Simulation summary

crystal	symmetry	method	Sc 3d electron count per atom (filled states)	scandium 3d band centre (filled states only, Fermi level at zero) [eV]	Zr 4d electron count per atom (filled states)	zirconium 4d band centre (filled states only, Fermi level at zero) [eV]	Sb 5s electron count per atom (filled states)	antimony 5s band centre (filled states only, Fermi level at zero) [eV]
tetragonal ZrSc2Sb3	I4/mmm, #139	r2SCAN+rVV10	1.9	-2.55	3.0	-2.88	1.6	-9.91